[r2SCAN meta-GGA] SrSnTeO₆ (space group #149), temperature: 600 K: median group velocity of heat-carrying phonons along the direction of lowest thermal conductivity = 1.6 km/s, median relaxation time τ of the heat carriers in the most thermally resistive direction = 6.6 ps
[r2SCAN meta-GGA] post-perovskite MgSiO₃, temperature: 600 K: median velocity of phonons carrying heat along the best-conducting direction = 4.4 km/s, κ-weighted median phonon lifetime for transport along the most conductive direction = 0.62 ps
[r2SCAN+rVV10] MnP₂S₆ (space group #5), temperature: 600 K: median velocity of phonons carrying heat along the best-conducting direction = 2.9 km/s, κ-weighted median phonon lifetime for transport along the most conductive direction = 8.9 ps
[r2SCAN meta-GGA] CuP₂O₆ (space group #15), temperature: 300 K: median group velocity of heat-carrying phonons along the direction of lowest thermal conductivity = 1.1 km/s
[r2SCAN meta-GGA] YSF (space group #62), temperature: 300 K: median group velocity of heat-carrying phonons along the direction of lowest thermal conductivity = 2.0 km/s, median relaxation time τ of the heat carriers in the most thermally resistive direction = 12 ps
[r2SCAN+rVV10] RbAuTe (space group Pmma), at 300 K: median velocity of phonons carrying heat along the best-conducting direction = 1.0 km/s, κ-weighted median phonon lifetime for transport along the most conductive direction = 3.8 ps
[r2SCAN meta-GGA] alpha-LaB₃O₆, temperature: 600 K: median velocity of phonons carrying heat along the best-conducting direction = 3.2 km/s, κ-weighted median phonon lifetime for transport along the most conductive direction = 0.57 ps
[r2SCAN meta-GGA] YAcO₂Se (space group #99), temperature: 600 K: median group velocity of heat-carrying phonons along the direction of lowest thermal conductivity = 1.8 km/s, median relaxation time τ of the heat carriers in the most thermally resistive direction = 31 ps